Task: estimate the r2SCAN result for MnTiNbSe₄ (P1).
Answer: unit cell volume 288.4 Å³, number of formula units Z 2 and volume per atom 20.60 Å³

Task: estimate the r²SCAN+rVV10 result for RbSbS2 (P-1).
Answer: unit cell volume (Z = 4) 468.5 Å³ and volume per atom 29.28 Å³

Task: estimate the r²SCAN+D3(BJ)-ATM result for C₄H₉NO₄Se (Pc).
Answer: cell volume 370.3 Å³ and number of atoms in the cell 38

Task: estimate the r2SCAN result for calcium dichloride (Fm-3m).
Answer: volume of the unit cell (Z = 4) 300.7 Å³

Q: What does r2SCAN give for La₂Cu₉Al₈ (R-3m)?
A: The cell volume (hexagonal axes) is 882.4 Å³ and the number of atoms in the cell is 57.

Q: What does r²SCAN+rVV10 give for AuCrSnTe₅ (P2₁/m)?
A: The conventional cell volume is 436.2 Å³ and the number of formula units Z is 2.

Q: What does r2SCAN give for Na₂CoCuH₆ (P-3m1)?
A: The unit cell volume is 100.6 Å³ and the number of formula units Z is 1.

Task: estimate the r2SCAN result for BaHfSb2S2 (P4mm).
Answer: cell volume V 154.8 Å³, number of formula units Z 1 and volume per atom 25.81 Å³

Task: estimate the r2SCAN result for Sr₂Ag₆In (P-3m1).
Answer: volume of the unit cell (9 atoms) 209.2 Å³ and volume per atom 23.24 Å³

Q: What does PBEsol give for ScInGa₂N₄ (Imma)?
A: The cell volume is 340.9 Å³ and the number of formula units Z is 4.

Task: estimate the r2SCAN result for Sr2Pd2In (C2/c).
Answer: cell volume V 513.8 Å³ and number of atoms in the cell 20

Task: estimate the PBEsol result for WTi₂VS₈ (Cmm2).
Answer: unit-cell volume 435.3 Å³ and number of formula units Z 2

Q: What does PET-MAD-S 1.6 (machine-learned potential) give for Rb₂AsF₅ (I4mm)?
A: The cell volume is 306.3 Å³, the number of formula units Z is 2 and the volume per atom is 19.14 Å³.

Q: What does rVV10 give for TiZrSeTe3 (P3m1)?
A: The unit cell volume is 173.1 Å³ and the number of formula units Z is 1.

Task: estimate the PET-OMAD-S+D3(BJ) (machine-learned potential) result for cubic cadmium monosulfide (F-43m).
Answer: cell volume V (Z = 4) 192.3 Å³

Q: What does LDA give for Ge5Si3 (Pmm2)?
A: The unit-cell volume is 167.1 Å³, the number of atoms in the cell is 8 and the volume per atom is 20.88 Å³.

Q: What does r2SCAN give for LaAg₄Zn₈ (I4/mmm)?
A: The unit cell volume is 449.0 Å³ and the number of formula units Z is 2.

Q: What does r²SCAN+rVV10 give for WPd2Se6 (C2/m)?
A: The cell volume (Z = 2) is 376.0 Å³.

Task: estimate the PET-OMat-S (machine-learned potential) result for Na2CdSiSeS3 (Cmm2).
Answer: cell volume V 716.7 Å³ and number of atoms in the cell 32

Q: What does LDA give for KTaN₂ (Fd-3m)?
A: The cell volume V (32 atoms) is 675.6 Å³.

Task: estimate the PBEsol result for delta′-dititanium nitride.
Answer: cell volume V 147.9 Å³, number of atoms in the cell 12 and volume per atom 12.33 Å³

Q: What does r²SCAN+rVV10 give for CsLuGeS4 (R-3)?
A: The unit cell volume (hexagonal axes, Z = 6) is 1326 Å³ and the volume per atom is 31.58 Å³.

Task: estimate the r²SCAN+rVV10 result for MgCoTe₃ (P4/mmm).
Answer: unit cell volume 117.3 Å³ and number of formula units Z 1

Task: estimate the r2SCAN result for Sc₂Rh₅AlB₂ (P4/mbm).
Answer: conventional cell volume (Z = 2) 261.6 Å³